1. AuCu3-type YIn3 (space group Pm-3m): PBE mean Fermi velocity 6.579 10⁵ m/s
2. metallic silver: r²SCAN mean Fermi velocity 14.69 10⁵ m/s, shear modulus (Hill average) 30.05 GPa, Young's modulus (Hill average) 82.21 GPa, elastic constant C11 125.1 GPa, elastic constant C12 93.27 GPa, elastic constant C44 45.91 GPa [measured: shear modulus = 28 GPa (approximate), Young's modulus = 79 GPa (polycrystal, 291 K, worked, static or longitudinal vibrations), C11 = 119 GPa (single crystal), C12 = 93.67 GPa (fcc, single crystal, 300 K), C44 = 46.1 GPa (A1, single crystal, 298 K, adiabatic)]
3. L12 Ni3Ge: LDA+SOC mean Fermi velocity 1.425 10⁵ m/s